{"compound": "DyZn₁₂ (100)", "space_group": "I4/mmm", "system": "a half-occupied layer of Zn termination above Zn and 4 Zn and, on the other side, a half-occupied layer of Zn termination above DyZn₄", "method": "r²SCAN", "mean surface energy [J/m²]": 1.18, "mean tensile surface stress averaged over directions [N/m]": 1.3}
{"compound": "C₁₀H₆F₆N₂O₂", "space_group": "P1̄", "method": "r2SCAN+D3(BJ)", "calculated band gap [eV]": 3.24}
{"compound": "Na₃Eu(CO₃)₃", "space_group": "Ama2", "method": "r2SCAN and HSE06", "largest shear thickness coupling k2 [%]": 2.1, "largest clamped film e31f [C/m²]": 0.30, "largest harvesting figure [GPa]": 1.5}
{"compound": "MnAu₂", "space_group": "I4/mmm", "method": "r²SCAN", "energy of the cheapest swap of two unlike atoms [eV]": 1.16}
{"compound": "ZrSiO4", "space_group": "I41/amd", "system": "N on O's site next to P on Si's site", "method": "HSE", "remark": "the host may rearrange around N_O–P_Si(+3)", "net spin moment (charge +3) [μB]": 1}
{"compound": "Hf₄FeZn₃", "space_group": "P4/mmm", "system": "spins ferromagnetic", "method": "HSE12s", "net moment [μB/atom]": 0.25}
{"compound": "LaSeCl", "space_group": "Pnma", "system": "at 300 K", "method": "r2SCAN+rVV10", "frequency below which heat is carried in 100 nm grains (50%) [cm-1]": 63, "frequency below which heat is carried in 100 nm grains (90%) [cm-1]": 129}
{"compound": "BaLaAuSeS₂", "space_group": "Cmcm", "system": "missing selenium atom", "method": "r2SCAN+rVV10 with HSE06 band edges", "remark": "further charges may be stable", "emission width at 300 K (electron capture at charge +2) [eV]": 0.38}
{"compound": "a-Hf₃₃.₃₃O₆₆.₆₇", "system": "selenium-for-oxygen substitution, mean over sites", "method": "HSE", "remark": "this method missed its lab check; a learned potential made the glass; only 1 of 6 sites gave a value", "vertical level above valence band (charge 0 to -1) [eV]": 5.66, "vertical level below conduction band (charge 0 to -1) [eV]": 0.10}
{"compound": "CdZn₆Te₇", "space_group": "R3m", "method": "GGA-PBEsol", "hole mass (harmonic mean over directions) [m_e]": 0.263}
{"compound": "Pb₂CdS₃", "space_group": "Immm", "system": "+4.5% biaxial strain in the (001) plane", "method": "optB88-vdW", "energy relative to the unstrained cell [meV/atom]": 30.26, "mean in-plane stress, positive in tension [GPa]": 4.232}
{"compound": "Ca₂Rh", "space_group": "I4/mcm", "method": "HSE", "density of states within about 0.2 eV of the Fermi level [states/eV per atom]": 0.466, "shear modulus (Hill average) [GPa]": 20.98, "Young's modulus (Hill average) [GPa]": 54.49, "energy relative to the Fm-3m structure [meV/atom]": -112.0, "Poisson's ratio (Hill average)": 0.298, "longitudinal speed of sound in a polycrystal [km/s]": 4.327}
{"compound": "Pd₃(AsO₄)₂", "space_group": "P1̄", "system": "at 600 K", "method": "r²SCAN", "median speed (heat carriers along the worst direction) [km/s]": 1.3, "median lifetime (heat carriers along the worst direction) [ps]": 10}
{"compound": "K2NiF4-type strontium orthostannate", "space_group": "I4/mmm", "method": "r2SCAN with HSE06 band edges", "p type limit above valence band [eV]": 0.97}
{"compound": "diamond cubic silicon", "space_group": "Fd3̄m", "system": "substitutional gold paired with a native silicon interstitial", "method": "HSE", "binding energy (positive if they attract) (Fermi level at the conduction band's bottom) [eV]": 2.83}
{"compound": "ScZr2Zn", "space_group": "I4/mmm", "method": "r²SCAN", "permittivity at 633 nm (ε1)": -4.4, "permittivity at 633 nm (ε2)": 18}
{"compound": "Nd₂TeS₂ (101̄0)", "space_group": "P3̄m1", "system": "a half-occupied layer of Te termination above NdS, from the bulk band edges", "method": "r2SCAN+rVV10", "remark": "4f levels left out", "surface ionization energy [eV]": 5.61}
{"compound": "Fe₆Ga (401̄)", "space_group": "C2/m", "method": "r²SCAN", "work function [eV]": 4.72}
{"compound": "PdCu₄Ga₄", "space_group": "I4/mmm", "method": "r²SCAN", "permittivity at 633 nm (ε1)": -16, "permittivity at 633 nm (ε2)": 17}
{"compound": "TlH2AsO4", "space_group": "I-42d", "method": "r²SCAN", "electron mass (in the ab plane) [m_e]": 1.5, "electron mass (along c) [m_e]": 0.86}
{"compound": "KBPO4F", "space_group": "Cc", "system": "at 600 K", "method": "r²SCAN", "median speed (heat carriers along the worst direction) [km/s]": 2.0, "median lifetime (heat carriers along the worst direction) [ps]": 1.7}
{"compound": "TlBiSeCl₂", "space_group": "Cmcm", "method": "r2SCAN+rVV10", "nearest neighbours (Bi–Cl) [Å]": 2.69, "nearest neighbours (Bi–Se) [Å]": 2.93, "nearest neighbours (Tl–Cl) [Å]": 3.17}
{"compound": "LaTi₂Zn", "space_group": "P4/mmm", "system": "on the lattice of LaSc2Zn", "method": "AM05", "mean Fermi velocity [10⁵ m/s]": 1.989}
{"compound": "CaMgAu₄", "space_group": "P6/mmm", "method": "r²SCAN", "interband ε2 (3 eV)": 5.4, "interband ε2 (5 eV)": 5.2}
{"compound": "SbInF₆", "space_group": "R3̄", "method": "PET-MAD-S 1.6 (machine-learned potential)", "lowest optical phonon at the zone centre (negative if imaginary) [cm⁻¹]": 91.67}
{"compound": "CoNiAs", "space_group": "F4̄3m", "method": "HSE", "calculated band gap [eV]": 0.00}
{"compound": "Sr₂Ag₄Ga₃Ge", "space_group": "P4̄m2", "method": "r²SCAN", "mean Bader charge (Sr) [e]": 1.42, "mean Bader charge (Ag) [e]": -0.59, "mean Bader charge (Ga) [e]": -0.04, "mean Bader charge (Ge) [e]": -0.36}
{"compound": "SnNbMoO₆", "space_group": "P4₂nm", "method": "r2SCAN+U", "mean electron mass [m_e]": 2.40}
{"compound": "Ti₄PdZn₃", "space_group": "Pmma", "method": "r²SCAN", "largest spin moment within a sphere [μB]": 0.82, "best other order less best altermagnet [meV per magnetic atom]": -37}
{"compound": "MgNiAl₅", "space_group": "Pmma", "method": "r²SCAN", "net moment [μB/atom]": 0.00}
{"compound": "BaAg₂Se₂", "space_group": "I4/mmm", "method": "r²SCAN", "lowest optical phonon at the zone centre (negative if imaginary) [cm⁻¹]": 47.94}
{"compound": "Rb₂PbNpS₄", "space_group": "P2/m", "method": "r2SCAN+rVV10", "hole mass (at 4° from a) [m_e]": 0.47, "hole mass (along b) [m_e]": 1.2, "hole mass (at 4° from the normal to the ab plane) [m_e]": 3.3}